Within PET-OMAD-S (machine-learned potential), orthorhombic FeS2 is found to have a lowest Γ-point phonon frequency excluding acoustic modes (imaginary reported as negative) of 199.0 cm^-1, an isotropically averaged linear thermal expansion coefficient (TEC) at room temperature of 7.505 10⁻⁶/K, a macroscopic Grüneisen parameter at room temperature of 1.403, a Cp(300 K) of 61.83 J/(mol K) and a S_298.15 of 52.86 J/(mol K). In the lab, it shows a heat capacity of 62 J/(mol K) (marcasite) and a standard entropy of 53.9 J/(mol K) (marcasite, 298.15 K). In the lab, FeS2 (Pa-3) shows a linear thermal expansion coefficient of 8.9 10⁻⁶/K (320 K) and a Grüneisen parameter of 1.47 (derived from expansion, compressibility and heat capacity).